Simulation summary

formula & functional & result \\
\hline
Ti$_2$N(210)/SrS$_2$(112) & r2SCAN+rVV10 & shortest interfacial contact distance 2.34 angstrom; interface dipole Δ 1.11 eV \\
Pm-3m CoAl(110) on Pnma CaSnO3(001) & r2SCAN+rVV10 & shortest interfacial contact distance 1.89 angstrom; interface dipole Δ 1.43 eV \\
hexagonal La(0001)/TaP(001), fit 3 & r2SCAN+rVV10 & shortest interfacial contact distance 3.15 angstrom; ΔΦ (La relative to TaP) -1.20 eV \\
NbIr(110)/Cu$_3$VSe$_4$(100) & r2SCAN+rVV10 & shortest interfacial contact distance 2.49 angstrom; interface dipole Δ -0.200 eV \\